Calculated properties

HfNbWC3 in P3m1 by r2SCAN => unit-cell volume 67.65 Å³, number of atoms in the cell 6, volume per atom 11.27 Å³
AgSc2O6P in P21/c, #14 by r2SCAN+rVV10 => unit-cell volume (Z = 4) 475.6 Å³
K3MoS3 in P-62m by r2SCAN+rVV10 => unit-cell volume (Z = 2) 387.2 Å³
Na3Bi3PaSe8 in R-3m by r2SCAN+rVV10 => unit-cell volume (hexagonal axes) 1266 Å³, number of atoms in the cell 45
thiospinel MnCo2S4 by r2SCAN => unit-cell volume 896.0 Å³, number of atoms in the cell 56
InAgAuY in Imm2, #44 by r2SCAN => unit-cell volume (Z = 2) 167.3 Å³
SiO2 in P21/c, #14 by PBEsol => unit-cell volume (48 atoms) 624.9 Å³, volume per atom 13.02 Å³
AlGa2NSb2 in Imm2, #44 by PBEsol => unit-cell volume (Z = 2) 251.4 Å³
lautite (CuAsS) by PBEsol => unit-cell volume (Z = 4) 228.4 Å³
BiNa in P4/mmm, #123 by PBEsol => unit-cell volume 55.43 Å³, number of formula units Z 1, volume per atom 27.71 Å³
AlCdZnRh4Ti in P4mm, #99 by r2SCAN => unit-cell volume (16 atoms) 229.2 Å³
MoV in Cmmm, #65 by r2SCAN => unit-cell volume 57.58 Å³, number of atoms in the cell 4, volume per atom 14.40 Å³
PtSrO3 in Cmcm, #63 by r2SCAN => unit-cell volume (20 atoms) 250.9 Å³, volume per atom 12.54 Å³
V4YGd3O16 in C222, #21 by r2SCAN+U => unit-cell volume 655.2 Å³, number of atoms in the cell 48
CsKPdBr4 in Pmmm by r2SCAN => unit-cell volume 269.5 Å³, number of formula units Z 1, volume per atom 38.50 Å³
BeP2 in C2/c, #15 by r2SCAN+rVV10 => unit-cell volume 753.1 Å³, number of formula units Z 16, volume per atom 15.69 Å³
GaNi2Fe in P4/mmm, #123 by rVV10 => unit-cell volume (Z = 1) 47.97 Å³, volume per atom 11.99 Å³
Tb3NiGe2 in Pnma by r2SCAN => unit-cell volume 537.4 Å³, number of atoms in the cell 24
SnK2GeCl6 in Pm, #6 by PBEsol => unit-cell volume 291.0 Å³, number of formula units Z 1
UPaLiO6 in P3112, #151 by r2SCAN => unit-cell volume 328.1 Å³, number of formula units Z 3
Ge2MoO5 in P21/c by r2SCAN+rVV10 => unit-cell volume (Z = 8) 1007 Å³
Fe3Sn in Pm-3m by PBE => unit-cell volume (Z = 1) 55.40 Å³
NbTa2C3 in I4/mmm, #139 by MACE-MPA-0 (machine-learned potential) => unit-cell volume (Z = 2) 135.3 Å³
ZrNbGe2Sb2 in P4mm by optB86b-vdW => unit-cell volume (Z = 1) 121.4 Å³